Simulation summary

We ran G0W0 with the Bethe-Salpeter equation (from r²SCAN) on cubic ZrOS and found that its lowest direct exciton energy (G0W0+BSE) is 4.15 eV and its calculated exciton binding energy included in the optical gap is 0.34 eV.
We ran G0W0 with the Wannier-Mott model (from r²SCAN) on the rubidium indium telluride RbInTe₂ (I4/mcm, #140) (remark: with the binding by the Wannier-Mott model) and found that its lowest direct exciton energy (G0W0+BSE) is 2.53 eV.